Simulation summary

With an independent-particle absorption spectrum (r2SCAN, shifted to HSE06's gap), we obtain for HfZr$_2$N$_4$ [Cmcm] a computed blueshift of the optical absorption onset from the electronic band gap of 0.78 eV, a birefringence (λ = 589 nm) of 0.635 and a n(589 nm) of 3.40.
Calculations on Mn$_2$PtO$_6$ [P-31m] (gap: own, wavelength: 589, thickness: 500) with r2SCAN+U yield a computed blueshift of the optical absorption onset from the electronic band gap of 0.22 eV, a computed Kane energy at the minimum direct band gap of 0.00 eV, a n(589 nm) of 3.63 and a birefringence (λ = 589 nm) of 0.138.